{"compound": "MoW3SO7", "space_group": "Pm, #6", "method": "DFT (r2SCAN)", "remark": "doubtful: it includes the strain energy of another functional's geometry", "formation energy [eV/atom]": -1.9}
{"compound": "MgZn2WN4", "space_group": "I-42m", "method": "DFT (PBEsol)", "formation energy [eV/atom]": -0.5}
{"compound": "Ga3Co3V2", "space_group": "Immm, #71", "method": "DFT (r2SCAN)", "formation energy [eV/atom]": -0.2}
{"compound": "CeEu2Si4", "space_group": "Immm", "method": "DFT (r2SCAN)", "formation energy [eV/atom]": -0.7}